First-principles data

NaInTe$_{2}$ (space group I4/mcm, no. 140) | G0W0 from r2SCAN (with r2SCAN's spin-orbit coupling added) | theoretical G₀W₀+SOC gap difference E$_{g}$(direct) − E$_{g}$(fundamental): 0.27 eV